Crystal	Space group	Case	Theory	no. of unpaired electrons for defect charge +2	no. of unpaired electrons for defect charge +1	no. of unpaired electrons for defect charge 0
CdZn2S3	Cc	interstitial Zn	r2SCAN with HSE06 band edges	0.00	1	0.00